Computed values

TPSS predicts that Mo₂AlInO₈ (space group P-3m1, no. 164) has a mean atomic volume of 16.6 A^3/atom.
r2SCAN predicts that BeRb₂F₄(001) (space group Pnma, no. 62) (Rb termination above 2 F) has a position of filled surface states above the valence band edge of 0.20 eV and a directionally averaged tensile surface stress of 0.2 N/m.
r2SCAN gives IrRh₄Fe₅ (space group P4/mmm, no. 123) a Fermi-level DOS including spin-orbit effects of 0.80 per eV per atom and a spin-orbit-corrected cohesive energy E_coh of 5.26 eV per atom.
r²SCAN and HSE06 predicts that Cr₄MnZnS₈ (space group F-43m, no. 216) has a longitudinal piezoelectric e constant maximised over direction of 0.08 C/m², a maximum longitudinal piezoelectric strain constant of 0.8 pC/N, a largest shear component of the piezoelectric strain tensor of 1.4 pC/N, an abs(d_h) of 0.0 pC/N, a largest longitudinal piezoelectric voltage constant of 8.8 mV m/N and a highest thickness coupling coefficient k_t² of 0.0 %.
r²SCAN with HSE06 band edges predicts that the point defect Hᵢ in IrSiS (space group P2₁/c, no. 14) (remark: further charges may be stable) has a PL band width W(300 K) for hole capture by the -1 state of 0.39 eV.
r2SCAN gives defect stannite ZnGa2Se4 (space group I-42m) a highest phonon frequency ω_max of 293 1/cm, a frequency of the uppermost LO branch as q → 0 of 292 1/cm, a ⟨ω_ph⟩ of 159 1/cm, a Debye temperature Θ_D based on the mean phonon frequency ⟨ω⟩ of 306 K, a width of the largest phonon bandgap of 10 1/cm and an energy of zero-point lattice vibrations of 29.6 meV/atom.
r2SCAN predicts that Ga₂Pd₂Mg₇(100) (space group C2/m, no. 12) has a work function Φ of 3.75 eV.
r²SCAN+U+rVV10 predicts that MnTlLiBr₄ (space group I-4, no. 82) has an energy above the ground-state hull of 89 meV/atom, a theoretical density of 4.46 g cm⁻³ and a heat of formation with spin-orbit effects included of -1.207 eV per atom.